Calculated properties

[DFT-LDA] Ni3MgB [Pm-3m, No. 221]: conventional cell volume (5 atoms) = 54.13 Å³, volume per atom = 10.83 Å³